Calculated properties

- Rh2SnSb (Pmn21): r2SCAN ΔHf -0.55 eV atom⁻¹